Calculated properties

Compound & Symmetry & Case & Theory & Remark & Result \\
\hline
NaMnGe$_{2}$O$_{6}$ & C2/c & - & r2SCAN+U & - & elastic stiffness constant C$_{46}$ 4.7 GPa \\
Ag2AuRhS4 & Pbam & - & HSE06 & - & theoretical E$_{g}$^dir 1.74 eV; crystallographic density D$_{x}$ 6.73 g/cm^3; ΔE vs. competing phases 39 meV per atom \\
titanium platinum selenide (TiPt$_{2}$Se$_{6}$) & P$\bar{3}$m1 & at 8 GPa & r2SCAN+D3(BJ) & - & frequency of the lowest Γ-point optical mode (negative values denote imaginary frequencies) 45.59 cm^-1 \\
vanadium iron silicide (VFe$_{6}$Si) & P4/mmm & - & r2SCAN + spin-orbit coupling & - & orbital magnetic moment of vanadium with spins along c -0.023 Bohr magnetons; local orbital moment on V for spin quantisation along the a axis -0.024 Bohr magnetons \\
LaCuOSe & P4/nmm & - & r2SCAN & - & average Bader volume per La atom 19.4 Å3; average Bader volume per Cu atom 13.7 Å3; average Bader volume per O atom 13.1 Å3; average Bader volume per Se atom 26.3 Å3 \\
BaAg$_{2}$GeTeS$_{3}$ & P1 & - & r2SCAN and r2SCAN+rVV10 & signs depend on the cell's orientation & Pockels tensor component r$_{11}$ 1.23 pm/V; Pockels tensor component r$_{32}$ -1.03 pm/V; Pockels tensor component r$_{41}$ 0.94 pm/V; Pockels tensor component r$_{12}$ 0.92 pm/V; Pockels tensor component r$_{61}$ 0.41 pm/V; Pockels tensor component r$_{63}$ -0.31 pm/V \\
Nb-Ir-Pd compound Nb$_{2}$IrPd & P4/mmm & (110) facet, film thickness 4.0 Å & PBEsol & - & theoretical band gap 0.0 eV \\
strontium chromium titanium oxide (Sr$_{3}$Cr$_{2}$TiO$_{9}$) & C2 & - & r2SCAN+U & - & energy above the hull (EAH) 17 meV per atom; crystallographic density D$_{x}$ 5.42 g/cm^3 \\
HfNF & Pmmn & - & r2SCAN+rVV10 & - & unsigned quadrupole coupling constant (QCC) of N 0.261 MHz; highest pure quadrupole resonance frequency of nitrogen 0.239 MHz; main component V$_{zz}$ of the EFG tensor at F 3.37 ×10²¹ V/m²; EFG asymmetry parameter η at the F site 0.64 \\
BiTeSe$_{3}$ & P2$_{1}$/m & hole-type charge carriers & HSE06 + spin-orbit coupling & - & Seebeck coefficient at 300 K and a carrier concentration of 1e+18 cm⁻³ -1 uV/K; Seebeck coefficient at 300 K and a carrier concentration of 1e+19 cm⁻³ -1 uV/K; Seebeck coefficient at 300 K and a carrier concentration of 1e+20 cm⁻³ 0 uV/K; Seebeck coefficient at 300 K and a carrier concentration of 1e+21 cm⁻³ 4 uV/K \\
vanadium carbide (V$_{4}$C$_{3}$) & Cmmm & - & r2SCAN & - & V 3d orbital occupancy per atom 3.8; band center ε_3d − E$_{F}$ of occupied V states -3.10 eV; C 2p orbital occupancy per atom 3.3; band center ε_2p − E$_{F}$ of occupied C states -4.67 eV \\
Al$_{2}$CS & P$\bar{3}$m1 & - & Meep, on r2SCAN with the gap of HSE06 & - & flat-lens zone efficiency at λ = 532 nm 49 % \\
Co2TbB2(101) surface & I4/mmm, No. 139 & outermost layer B, subsurface Co & r2SCAN & - & shift of the outer B atoms toward the vacuum, relative to the slab midplane -0.13 angstrom \\
chalcopyrite AgGaSe$_{2}$ & I$\bar{4}$2d & hole-type charge carriers & r2SCAN + spin-orbit coupling & The undoped crystal's own electrons and holes change the coefficient by 10 μV/K or more up to 10¹⁸ per cm³ at 900 K, and the second set's often at heavier doping and lower temperature too. Those values hang on the gap, and on giving electrons and holes the same relaxation time. r2SCAN usually makes a gap too narrow. HSE06 gives these bands a gap of 1.41 eV & maximum PF/τ at 300 K with a Seebeck coefficient of at least 100 μV/K in magnitude 7.9 ×10¹⁰ W/(m K² s) \\
LuAlCO & P6$_{3}$mc & - & r2SCAN & - & frequency of the lowest Γ-point optical mode (negative values denote imaginary frequencies) 75.64 cm^-1; direction-averaged lattice contribution to the thermal conductivity at 300 K 21.66 W/(m K); phonon thermal conductivity perpendicular to the c-axis at 300 K 23.23 W/(m K); direction-averaged lattice contribution to the thermal conductivity at 300 K with every element isotopically pure 21.68 W/(m K) \\
magnesium chromium vanadium oxide (Mg$_{30}$CrVO$_{32}$) & P4/mmm & - & r2SCAN+U & - & spin splitting between the valence band edges 0.92 eV; CBM offset between the two spin channels 0.21 eV \\